DFT results

FeCo3Pt2 in P2/m; EAM (force field); unit cell volume 72.80 Å³; number of atoms in the cell 6; volume per atom 12.13 Å³
half-Heusler BiLuNi in F4̄3m; GGA-PBEsol; unit cell volume 250.6 Å³; number of atoms in the cell 12
PtO in Pmmm; r²SCAN; unit cell volume 210.1 Å³; number of atoms in the cell 16
trigonal CInNSi in P3m1; SCAN+rVV10; unit cell volume 50.04 Å³; number of formula units Z 1
Ba2O in P4/nmm; optPBE-vdW; unit cell volume (Z = 2) 244.9 Å³
orthorhombic AsPSiZn in I2₁2₁2₁; MACE-MPA-0 (machine-learned potential); unit cell volume (Z = 4) 333.7 Å³
orthorhombic C₄Er₂HoMn₁₁ in Cmmm; GGA-PBE; unit cell volume 438.8 Å³; number of formula units Z 2
Ta3Cd2 in I4/mmm; TM; unit cell volume (10 atoms) 188.2 Å³
cubic Cu₂MgY in Fm3̄m; HISS; unit cell volume 299.7 Å³; number of formula units Z 4
MoPt2-type Pt₂V; r²SCAN; unit cell volume 86.40 Å³; number of atoms in the cell 6
beta-titanium; SevenNet-0 (machine-learned potential); unit cell volume 34.39 Å³; number of atoms in the cell 2
rhombohedral Ge₃In₄O₁₄Si in R3̄m; MACE-MPA-0 (machine-learned potential); unit cell volume (hexagonal axes, 66 atoms) 703.2 Å³; volume per atom 10.65 Å³
hexagonal CdZn₁₅ in P6̄m2; r2SCAN+rVV10; unit cell volume 234.2 Å³; number of formula units Z 1
rhombohedral O₆SiSnZn₂ in R3; rigid-ion Morse (force field); unit cell volume (hexagonal axes, 30 atoms) 295.9 Å³; volume per atom 9.864 Å³
wurtzite magnesium telluride in P6₃mc; PET-OMAD-S (machine-learned potential); unit cell volume (Z = 2) 133.3 Å³
monoclinic AsBi₂Ca₄Mg₂Sb in Cm; GGA-PBEsol; unit cell volume 564.9 Å³; number of atoms in the cell 20
TlTaO3 in P21/c; r²SCAN; unit cell volume 662.4 Å³; number of formula units Z 8
tetragonal Ba₂O₆TiZr in P4mm; rigid-ion Morse (force field) (remark: doubtful); unit cell volume 138.5 Å³; number of atoms in the cell 10
HfSi2C3 in P63mc; DFT-LDA; unit cell volume 142.6 Å³; number of atoms in the cell 12
orthorhombic Ag₆MgZn₅ in Immm; r²SCAN; unit cell volume (Z = 2) 380.4 Å³; volume per atom 15.85 Å³
rhombohedral C₂HfZr in R3̄m; SevenNet-0 (machine-learned potential); unit cell volume (hexagonal axes) 154.4 Å³; number of formula units Z 3; volume per atom 12.86 Å³
tetragonal Cd₂HgO₅Si in P4/nmm; r²SCAN; unit cell volume (Z = 2) 236.5 Å³
tetragonal CaMg₂Si₂ in P4/mmm; r²SCAN; unit cell volume (Z = 1) 106.4 Å³
tetragonal HfNbO₈Si₂ in I4̄m2; GGA-PBE; unit cell volume 261.7 Å³; number of atoms in the cell 24